crystal & symmetry & functional & remark & result \\
\hline
CdSe & R3m, #160 & r²SCAN with spin–orbit coupling & The undoped crystal's own electrons and holes change the coefficient by 10 μV/K or more up to 10¹⁸ per cm³ at 900 K, and the second set's often at heavier doping and lower temperature too. Those values hang on the gap, and on giving electrons and holes the same relaxation time. r2SCAN usually makes a gap too narrow. HSE06 gives these bands a gap of 1.44 eV & S (undoped, 600 K) -673 μV K⁻¹; S (undoped, 900 K) -450 μV K⁻¹ \\
Al$_{8}$Au$_{4}$LaSi & I4/mmm, #139 & DFT (r2SCAN) & - & plasma frequency ω$_{p}$ 4.20 eV; root-mean-square Fermi velocity 7.37 ×10⁵ m/s; bulk resistivity × electron mean free path 22.3 ×10⁻¹⁶ Ω m²; lowest plasma frequency ω$_{p}$ 3.19 eV; maximum plasma energy ħω_p 4.62 eV; resistivity–mean free path product along the best axis 18.6 ×10⁻¹⁶ Ω m² \\